Simulation summary

Cu2ZnSiTe3S in Cm, Co on Si's site by the study of a defect (r2SCAN, along one configuration coordinate) → full width at half maximum of the defect emission at 300 K 0.14 eV
CaZnOS in P6₃mc, substitutional Rb impurity at the Ca site (Rb(Ca)) by the study of a defect (r2SCAN, along one configuration coordinate) → full width at half maximum of the defect emission at 300 K 0.48 eV, Huang-Rhys factor of the defect 19.4